Computed values

Sr3MnTi2O9 in P-3m1 | r²SCAN+U | field gradient Vzz (Mn): 0.057 ×10²¹ V/m² | field gradient's asymmetry (Mn): 0.62 | quadrupole coupling size (Mn): 0.456 MHz | highest NQR line (Mn): 0.129 MHz | field gradient Vzz (Ti): -0.08 ×10²¹ V/m² | field gradient's asymmetry (Ti): 0.03
C$_{14}$H$_{10}$Cl$_{2}$N$_{2}$ in P2$_{1}$/c | r²SCAN+rVV10 | field gradient Vzz (N): -10.1 ×10²¹ V/m² | field gradient's asymmetry (N): 0.11 | quadrupole coupling size (N): 4.99 MHz | highest NQR line (N): 3.88 MHz | field gradient Vzz (Cl): 34.0 ×10²¹ V/m² | field gradient's asymmetry (Cl): 0.11